At the r2SCAN+rVV10 level, BiRhSm in #62 shows an elongation ratio of the Wulff shape of 1.11, an ECS flatness of 1.07, a relative area of the most exposed facet family in the Wulff construction of 18 %, a mean surface energy of the equilibrium morphology of 1.22 J m-2, a 5 nm particle formation energy of -0.635 eV per atom and a sphericity of the equilibrium crystal shape of 0.96.

At the r²SCAN level, PdSr in #63 shows an elongation ratio of the Wulff shape of 1, an ECS flatness of 1.451, a relative area of the most exposed facet family in the Wulff construction of 51 %, a mean surface energy of the equilibrium morphology of 0.60 J m-2, a 5 nm particle formation energy of -0.464 eV per atom and a sphericity of the equilibrium crystal shape of 0.87.

At the r²SCAN level, B6O12U in #2 shows an elongation ratio of the Wulff shape of 1.34 and a relative area of the most exposed facet family in the Wulff construction of 82 %.

According to r2SCAN+rVV10, Ag2SiTe4Zn in #82 has an elongation ratio of the Wulff shape of 1.11, an ECS flatness of 1, a relative area of the most exposed facet family in the Wulff construction of 65 %, a mean surface energy of the equilibrium morphology of 0.429 J m-2, a 5 nm particle formation energy of -0.091 eV per atom and a sphericity of the equilibrium crystal shape of 0.92.

According to r²SCAN, GaCr(BO3)2 in R-3 has an elongation ratio of the Wulff shape of 1, an ECS flatness of 1.34, a relative area of the most exposed facet family in the Wulff construction of 72 %, a mean surface energy of the equilibrium morphology of 1.138 J m-2, a 5 nm particle formation energy of -2.350 eV per atom and a sphericity of the equilibrium crystal shape of 0.89.

According to r2SCAN+U, high-pressure clinoenstatite (MgO3Si) has an elongation ratio of the Wulff shape of 1.245, an ECS flatness of 1.2, a relative area of the most exposed facet family in the Wulff construction of 42 %, a mean surface energy of the equilibrium morphology of 1.25 J m-2, a 5 nm particle formation energy of -3.043 eV per atom and a sphericity of the equilibrium crystal shape of 0.89.